DFT results

At the r2SCAN meta-GGA level, titanium copper oxide (Ti4CuO2) (P6_3/mmc) shows a formation energy of -1.6 eV per atom.
At the AM05 level, Hf2Nb2CN3 (Pmmm) shows a calculated band gap of 0.0 eV.
According to DFT-LDA, TiCo4Pt (F-43m) has a density of states within about 0.2 eV of the Fermi level of 1.662 states/eV per atom, a spin polarisation near the Fermi level of -59.06 %, a shear modulus (Hill average) of 97.74 GPa, a Young's modulus (Hill average) of 257.1 GPa, an elastic constant C11 of 355.1 GPa and an elastic constant C12 of 170.9 GPa.
At the r2SCAN meta-GGA level, Ta4W intermetallic (R-3m) (remark: without LO-TO splitting) shows a highest zone-center phonon frequency of 175 cm⁻¹.
At the r2SCAN meta-GGA level, cerium rhodium germanide (CeRhGe3) (I4mm) shows a volume of 20 Å³ per atom.
According to r2SCAN meta-GGA, strontium aluminum carbide (SrAl2C2) (I4/mmm) has a density of 3.79 g/cm³, an energy above competing phases of 33 meV/atom and a cohesive energy of 5.03 eV/atom.
According to r2SCAN meta-GGA, NiCd intermetallic (Fd-3m) has a largest atomic moment of 0.64 μB, a magnetisation of 0.18 T, a size of the spin polarisation at Fermi level of 23 % and a lead of parallel spins over the best other order of 14 meV per magnetic atom.
According to r2SCAN with HSE06 band edges, a substitutional Mg impurity at the Al site in lanthanum beryllium aluminum sulfide (La3BeAlS7) (P6_3) has a transition level above valence band (0/-1) of 0.04 eV and a transition level below conduction band (0/-1) of 2.97 eV.
At the r2SCAN meta-GGA level, CaGaTeO5 (C2/c) shows an interband ε2 (3 eV) of 0.23 and an interband ε2 (5 eV) of 1.3.
At the HSE06 hybrid DFT level, cesium protactinium osmium oxide (CsPaOsO6) (Imma) shows a calculated least direct gap of 0.95 eV.
According to r2SCAN+rVV10 with HSE06 band edges, a substitutional Mg impurity at the Ga site in chalcopyrite CuGaTe2 (I-42d) (in the growth that favours it most) has a formation energy with Fermi level at valence band top (charge 0) of 0.63 eV and a formation energy with Fermi level at valence band top (charge -1) of 0.66 eV.
At the r2SCAN with spin–orbit coupling level, CrNi5Rh2 (I4/mmm) shows a magnetic anisotropy constant of 1.16 MJ/m³, a magnetic anisotropy energy of 0.68 meV per magnetic atom and a spin magnetisation of 0.08 T.
According to GGA-PBEsol, mercury zinc antimonide (Hg2ZnSb2) (P3m1) (remark: without LO-TO splitting) has a highest zone-center phonon frequency of 128 cm⁻¹.
At the r2SCAN meta-GGA level, the Mössbauer hyperfine parameters of 119Sn in ScCuSn intermetallic (P6_3mc) shows an isomer shift against CaSnO3 or SnO2 (Sn) of 1.60 mm/s, a quadrupole splitting (Sn) of -0.57 mm/s, a field gradient Vzz (Sn) of 6.82 ×10²¹ V/m² and a field gradient's asymmetry (Sn) of 0.00.
At the r2SCAN meta-GGA level, Mg8Pd2In intermetallic (C2/m) shows a bulk modulus of 53 GPa.
According to DD-RSH-CAM, In on Cd's site in MgCdTe2 (Cm) (site 2a at 0.75 0 0.25) (remark: further charges may be stable) has a transition level above valence band (+1/-1) of 2.39 eV and a transition level below conduction band (+1/-1) of 0.54 eV.
At the r2SCAN+rVV10 level, C12H8Cl3NO2S (P-1) shows a quadrupole coupling size (S) of 5.84 MHz and a highest NQR line (S) of 2.99 MHz.
At the r2SCAN meta-GGA level, copper palladium oxide (CuPdO2) (Pmm2) shows a formation energy of -0.7 eV per atom.
According to rVV10, TeAsCl (P6_3mc) (-1.2% uniaxial strain along [1-100]) has a lowest optical phonon at the zone centre (negative if imaginary) of 26.78 cm⁻¹.
At the r2SCAN meta-GGA level, Cd2InGaGe2N6 (P2_1) shows a volume of 13 Å³ per atom.
At the r2SCAN meta-GGA level, the Mössbauer hyperfine parameters of 121Sb in yttrium palladium antimonide (YPd7Sb2) (I4/mmm) shows an isomer shift against InSb (Sb) of 1.43 mm/s, a quadrupole coupling (Sb) of 1.90 mm/s, a field gradient Vzz (Sb) of -4.34 ×10²¹ V/m² and a field gradient's asymmetry (Sb) of 0.00.
According to r2SCAN meta-GGA, Ti2Pd2GaBi intermetallic (I-42d) (at 300 K) has a frequency below which heat is carried in 100 nm grains (50%) of 52 cm-1 and a frequency below which heat is carried in 100 nm grains (90%) of 109 cm-1.
At the r2SCAN meta-GGA level, HfTa2Mn3 intermetallic (P4/mmm) shows a formation energy of -0.1 eV per atom.
At the r2SCAN meta-GGA level, Co4Zn intermetallic (I4/m) shows a formation energy of 0.0 eV per atom.